Simulation summary

compound & symmetry & theory & remark & result \\
\hline
amorphous B57C25N18 at 1.877 g/cm³ & - & r2SCAN+rVV10 & a learned potential made the glass & elastic modulus 159 GPa; mean coordination 3.48; bond length (mean) 1.574 angstrom; formation energy -0.0722 eV per atom; pressure (−Tr(σ)/3) -2.1 GPa \\
CaBiCoO5 & P21/c & r2SCAN+U & - & O 2p electron count per atom (filled states) 5.1; VBM-referenced center of mass of the occupied O 2p partial DOS -2.24 eV \\